Computed values

Calculations on Pd6PH3 in P4mm with isotropic Eliashberg theory in PBEsol yield a superconducting Tc within the isotropic approximation to Eliashberg theory of 0.4 K.

Calculations on Zr4NbN4 in I4/m with isotropic Eliashberg theory in r2SCAN yield a superconducting Tc within the isotropic approximation to Eliashberg theory of 1.9 K.

Calculations on Sc3BiSe2 in C2/c with isotropic Eliashberg theory in r2SCAN yield a superconducting Tc within the isotropic approximation to Eliashberg theory of 1.6 K.